Computed values

| Crystal | Symmetry | Method | Valence split off energy [eV] | Valence spin splitting [meV] | Valence spin splitting coefficient α [eV Å] | Conduction spin splitting [meV] | Conduction spin splitting coefficient α [eV Å] |
|---|---|---|---|---|---|---|---|
| NaBa4Sb3O12 | Im-3m, No. 229 | r2SCAN+SOC | 0.019 | 0.00 | 0.00 | 0.00 | 0.00 |
| Rb2Hg2Te2Se | C2/m, No. 12 | r2SCAN+SOC | 0.50 | 0.00 | 0.00 | 0.00 | 0.00 |